Simulation summary

Formula  Space group  Case  Functional  Result
Be2CuPt3  #123  -  r2SCAN  abs. cross section per particle volume (small sphere in water, 400–700 nm) 15 μm²/μm³; abs. cross section per particle volume (small sphere in water, 700–1350 nm) 5.5 μm²/μm³
Sc3Ir2Ag  P4/mmm  -  r2SCAN  plasma frequency ω_p 3.90 eV; rms Fermi velocity ⟨v_F²⟩^(1/2) 4.91 ×10⁵ m/s; bulk resistivity × electron mean free path 17.3 ×10⁻¹⁶ Ω m²; minimum plasma frequency 3.47 eV; ω_p,max 4.64 eV; ρ_0λ along the best axis 12.6 ×10⁻¹⁶ Ω m²
TlPtNb  #216  -  PBE0  computed lowest direct bandgap 1.774 eV
(010)-oriented IrY3 surface  #62  film thickness 13.8 Å  HSE06  work function φ 2.83 eV
Ga2SrP2  #10  -  r2SCAN  G-modulus 47.5 GPa; elastic modulus 114 GPa; transverse contraction ratio 0.20; crystal density 4.29 g/cm^3; bulk modulus under hydrostatic loading 64.1 GPa; A^U 0.55
C12H8N6O2S2  #2  -  r2SCAN+rVV10  effective mass of electrons 3.80 m_e
Pu3K5O12  #189  -  r2SCAN  modulus of the Pu atomic spin moment with SO coupling 1.49 μ_B; net spin magnetic moment including spin–orbit interaction 4.61 μB per formula unit
tetragonal WMgSr2O6  -  electrons as charge carriers  r2SCAN with spin–orbit coupling  thermoelectric power at 900 K and a carrier density of 1e+18 cm⁻³ -809 uV/K; thermoelectric power at 900 K and a carrier density of 1e+19 cm⁻³ -610 uV/K; thermoelectric power at 900 K and a carrier density of 1e+20 cm⁻³ -412 uV/K; thermoelectric power at 900 K and a carrier density of 1e+21 cm⁻³ -215 uV/K